Simulation summary

r2SCAN+rVV10 gives CsGa3As2S2 (I-4m2, No. 119) a total spin moment of 0.00 μB/formula unit.
rev-vdW-DF2 predicts that Li2RuBr6 (R-3, No. 148) (remark: another spin order may be lower) has a total spin moment of 2.00 μB/formula unit.
r²SCAN gives Eu3Hf3Sb4 (Pmma, No. 51) (remark: the magnetic order is undecided) a total spin moment of 0.00 μB/formula unit.
r2SCAN+rVV10 predicts that Au2InBSe4 (C2/c) has a total spin moment of 0.00 μB/formula unit.
r²SCAN predicts that MgPa2O6 (P-31m) has a total spin moment of 0.00 μB/formula unit.
r²SCAN gives Ga2Se2S (Cc) a total spin moment of 0.00 μB/formula unit.
GGA-PBEsol gives LiMgGa (Pnma, No. 62) a total spin moment of 0.00 μB/formula unit.
BEEF-vdW predicts that Ba2MnSe4 (Fmmm, No. 69) (remark: not the ground state) has a total spin moment of 0.00 μB/formula unit.
r²SCAN predicts that CuRhSe4 (P21/c, No. 14) has a total spin moment of 0.00 μB/formula unit.
r2SCAN+rVV10 gives LiY2I3 (I4/mmm, No. 139) a total spin moment of 0.00 μB/formula unit.
HSE gives Ca4Al3CoO10 (C2, No. 5) (remark: another spin order may be lower) a total spin moment of 2.00 μB/formula unit.
r²SCAN gives La2Ti2Si2O11 (C2/m, No. 12) a total spin moment of 0.00 μB/formula unit.
HSEsol gives CrPt4 (I4/m) (remark: not the ground state) a total spin moment of 2.86 μB/formula unit.
r2SCAN+rVV10 gives HfZn4P4 (P-3m1, No. 164) a total spin moment of 0.00 μB/formula unit.
r2SCAN+rVV10 predicts that NbSeI3 (P2/c, No. 13) has a total spin moment of 0.00 μB/formula unit.
r2SCAN+rVV10 gives C3H4Cl2CuN2S (P21/c, No. 14) a total spin moment of 0.00 μB/formula unit.